rutile VO2 (space group P42/mnm) was studied in PBEsol+DMFT, where its Sommerfeld coefficient γ equals 20.382 mJ/(mol K²). Within PBEsol+DMFT, tetragonal CoTi2N2 (space group I4/mmm, No. 139) (with the lattice vectors of Hf2CoN2) is found to have a Sommerfeld coefficient γ of 33.480 mJ/(mol K²). monoclinic Ni5Pd4Co2 (space group C2/m, No. 12) was studied in PBEsol+DMFT, where its Sommerfeld coefficient γ equals 308.9 mJ/(mol K²). Ni7Cu2 (space group P-31m) was studied in PBEsol+DMFT, where its Sommerfeld coefficient γ equals 127.44 mJ/(mol K²). tetragonal InV2 (space group I4/mmm, No. 139) was studied in PBEsol+DMFT, where its Sommerfeld coefficient γ equals 6.792 mJ/(mol K²). monoclinic Co8AgNiPt2 (space group P2/m, No. 10) (-1% uniaxial deformation along [010]) was studied in PBEsol+DMFT, where its Sommerfeld coefficient γ equals 256.0 mJ/(mol K²). Within PBEsol+DMFT, trigonal Al2Ru7 (space group P-3m1, No. 164) is found to have a Sommerfeld coefficient γ of 46.791 mJ/(mol K²). Within PBEsol+DMFT, hexagonal NiZrP (space group P6_3/mmc, No. 194) is found to have a Sommerfeld coefficient γ of 5.277 mJ/(mol K²). Within PBEsol+DMFT, tetragonal MoZrN (space group P4/nmm, No. 129) is found to have a Sommerfeld coefficient γ of 3.078 mJ/(mol K²). Within PBEsol+DMFT, tetragonal Co2ZrSi2 (space group I4/mmm, No. 139) is found to have a Sommerfeld coefficient γ of 6.890 mJ/(mol K²). trigonal VSeS (space group P3m1, No. 156) (3/3 SL) was studied in PBEsol+DMFT, where its Sommerfeld coefficient γ equals 9.675 mJ/(mol K²). Within PBEsol+DMFT, a (001)-oriented film of Ga5NiIr6 (parent-cubic {110} orientation, with a thickness of about 13 Å) is found to have a Sommerfeld coefficient γ of 22.93 mJ/(mol K²). hexagonal RuB (space group P-6m2, No. 187) was studied in PBEsol+DMFT, where its Sommerfeld coefficient γ equals 1.388 mJ/(mol K²). TiPtGeSi (space group Pmn21) was studied in PBEsol+DMFT, where its Sommerfeld coefficient γ equals 4.800 mJ/(mol K²). monoclinic Ag4Pd7 (space group C2/m, No. 12) was studied in PBEsol+DMFT, where its Sommerfeld coefficient γ equals 22.14 mJ/(mol K²). Within PBEsol+DMFT, tetragonal Ni2TmP2 (space group I4/mmm, No. 139) is found to have a Sommerfeld coefficient γ of 3.565 mJ/(mol K²). a (100)-oriented tetragonal VTi2C3 surface (space group I4/mmm, No. 139) (4.5 Å thick film) was studied in PBEsol+DMFT, where its Sommerfeld coefficient γ equals 7.050 mJ/(mol K²). orthorhombic CoAg4 (space group Ibam, No. 72) was studied in PBEsol+DMFT, where its Sommerfeld coefficient γ equals 99.35 mJ/(mol K²). VIr5 (space group Cmmm) was studied in PBEsol+DMFT, where its Sommerfeld coefficient γ equals 9.624 mJ/(mol K²). Within PBEsol+DMFT, ZrW2CrN2 (space group P4mm) is found to have a Sommerfeld coefficient γ of 4.944 mJ/(mol K²). hexagonal AgNi2Co3 (space group P-6m2, No. 187) was studied in PBEsol+DMFT, where its Sommerfeld coefficient γ equals 91.86 mJ/(mol K²). Within PBEsol+DMFT, tetragonal Ru2Nd2GeSi (space group P4mm, No. 99) (4 GPa) is found to have a Sommerfeld coefficient γ of 10.554 mJ/(mol K²). Within PBEsol+DMFT, hexagonal Co3N (space group P6_322, No. 182) (+1.5% uniaxial deformation along [0001]) is found to have a Sommerfeld coefficient γ of 46.00 mJ/(mol K²). Within PBEsol+DMFT, monoclinic NiLa (space group C2/m, No. 12) is found to have a Sommerfeld coefficient γ of 6.492 mJ/(mol K²). Experimentally, NiLa (Cmcm) has a Sommerfeld coefficient of 5 mJ/(mol K²).